When Zn4Se3S (Pm-3m) is calculated with PBEsol, the volume of the conventional unit cell is 142.1 Å³, the number of formula units Z is 1 and the volume per atom is 17.76 Å³.
We ran HSE06 on GeOF2 (Pna21) and found that its conventional cell volume (16 atoms) is 276.8 Å³ and its volume per atom is 17.30 Å³.
When antiperovskite Ca3SnO (Pm-3m) is calculated with mBEEF, the volume of the unit cell is 115.0 Å³, the number of formula units Z is 1 and the volume per atom is 23.01 Å³.
We ran PET-OMat-S (machine-learned potential) on RbTlPtI6 (F-43m) and found that its unit cell volume (36 atoms) is 1481 Å³.